Computed values

With r2SCAN+rVV10, we obtain for Rb5KH6 [C2/m, monoclinic] an electron density of states mass of 1.1 m_e, an effective density of conduction states at 300 K of 2.8e+19 per cm³, a distance to the next conduction band of 0.71 eV, a hole mass of 1.1 m_e, a hole density of states mass of 3.5 m_e and an effective density of valence states at 300 K of 1.7e+20 per cm³.

Calculations on GdI2Cl [C2/m, monoclinic] with r2SCAN+rVV10 yield an electron density of states mass of 40 m_e, an effective density of conduction states at 300 K of 6.4e+21 per cm³, a distance to the next conduction band of its spin of 0.02 eV, a hole mass of 1.3 m_e, a hole mass within layers of 1.6 m_e and a hole density of states mass of 1.4 m_e.

With r2SCAN+rVV10, we obtain for C18H22NiO14 [P-1] an electron density of states mass of 5.8 m_e, an effective density of conduction states at 300 K of 3.5e+20 per cm³, a distance to the next conduction band of its spin of 0.00 eV, a hole density of states mass of 18 m_e, an effective density of valence states at 300 K of 1.9e+21 per cm³ and a distance to the next valence band of its spin of 0.00 eV.

With r2SCAN, we obtain for Cs2Th(NO3)6 [P21/c, monoclinic] an electron density of states mass of 14 m_e, an effective density of conduction states at 300 K of 1.3e+21 per cm³, a distance to the next conduction band of 0.00 eV, a hole density of states mass of 20 m_e, an effective density of valence states at 300 K of 2.2e+21 per cm³ and a distance to the next valence band of 0.00 eV.

Calculations on Na2LiBe2F7 [P-421m] with r2SCAN yield an electron density of states mass of 0.64 m_e, an effective density of conduction states at 300 K of 1.3e+19 per cm³, a distance to the next conduction band of 2.34 eV, a hole mass of 7.6 m_e, a hole density of states mass of 8.4 m_e and an effective density of valence states at 300 K of 6.1e+20 per cm³.

Calculations on NaTl2IrCl6 [Fm-3m, cubic] with r2SCAN+rVV10 yield an electron density of states mass of 1.4 m_e, an effective density of conduction states at 300 K of 4.2e+19 per cm³, a distance to the next conduction band of 0.84 eV, a hole mass of 3.4 m_e, a hole density of states mass of 15 m_e and an effective density of valence states at 300 K of 1.4e+21 per cm³.

With r2SCAN+U, we obtain for SrMg14VO16 [Pmmm] an electron density of states mass of 0.36 m_e, an effective density of conduction states at 300 K of 5.4e+18 per cm³, a distance to the next conduction band of its spin of 1.82 eV, a hole mass of 41 m_e, a hole density of states mass of 19 m_e and an effective density of valence states at 300 K of 2e+21 per cm³.

With r2SCAN+U, we obtain for Ba2FeInO5 [Cmc21, orthorhombic] an electron density of states mass of 0.76 m_e, an effective density of conduction states at 300 K of 1.7e+19 per cm³, a distance to the next conduction band of its spin of 0.05 eV, a hole mass of 11 m_e, a hole density of states mass of 13 m_e and an effective density of valence states at 300 K of 1.2e+21 per cm³.

With r2SCAN+rVV10, we obtain for hexagonal Na3Bi [P63/mmc, hexagonal] an electron density of states mass of 0.049 m_e, an effective density of conduction states at 300 K of 2.7e+17 per cm³, a distance to the next conduction band of 1.61 eV, a hole mass of 1.3 m_e, a hole density of states mass of 2.6 m_e and an effective density of valence states at 300 K of 1e+20 per cm³.

Calculations on AlTa2O6 [P42/mnm] with r2SCAN yield an electron density of states mass of 5.5 m_e, an effective density of conduction states at 300 K of 3.2e+20 per cm³, a distance to the next conduction band of its spin of 0.12 eV, a hole mass of 2.3 m_e, a hole density of states mass of 6.5 m_e and an effective density of valence states at 300 K of 4.2e+20 per cm³.

Calculations on Pb4TiO6 [Cc, monoclinic] with r2SCAN yield an electron density of states mass of 2.9 m_e, an effective density of conduction states at 300 K of 1.3e+20 per cm³, a distance to the next conduction band of 0.30 eV, a hole mass of 2.6 m_e, a hole density of states mass of 4.4 m_e and an effective density of valence states at 300 K of 2.3e+20 per cm³.

Calculations on Fe2ScTiO6 [R3, rhombohedral] with r2SCAN+U yield an electron density of states mass of 8.9 m_e, an effective density of conduction states at 300 K of 6.7e+20 per cm³, a distance to the next conduction band of its spin of 0.04 eV, a distance to the conduction bottom of the other spin of 0.86 eV, a hole mass of 22 m_e and a hole density of states mass of 19 m_e.

Calculations on KCoC4O4 [C2/c, monoclinic] with r2SCAN yield an electron density of states mass of 9.4 m_e, an effective density of conduction states at 300 K of 7.2e+20 per cm³, a distance to the next conduction band of 0.00 eV, a hole mass of 21 m_e, a hole density of states mass of 16 m_e and an effective density of valence states at 300 K of 1.6e+21 per cm³.

Calculations on Na3Ag3CoCl8 [R-3m, rhombohedral] with r2SCAN+U yield an electron density of states mass of 20 m_e, an effective density of conduction states at 300 K of 2.2e+21 per cm³, a distance to the next conduction band of its spin of 0.61 eV, a hole mass of 3.9 m_e, a hole density of states mass of 7.9 m_e and an effective density of valence states at 300 K of 5.6e+20 per cm³.

With r2SCAN, we obtain for CuV2O6 [C2/c, monoclinic] an electron density of states mass of 7.1 m_e, an effective density of conduction states at 300 K of 4.7e+20 per cm³, a distance to the next conduction band of its spin of 0.96 eV, a hole mass of 26 m_e, a hole density of states mass of 17 m_e and an effective density of valence states at 300 K of 1.7e+21 per cm³.

Calculations on TlFe2S3 [P21/m, monoclinic] with r2SCAN yield an electron density of states mass of 8.2 m_e, an effective density of conduction states at 300 K of 5.9e+20 per cm³, a distance to the next conduction band of its spin of 0.00 eV, a hole mass of 2.4 m_e, a hole density of states mass of 2.3 m_e and an effective density of valence states at 300 K of 8.5e+19 per cm³.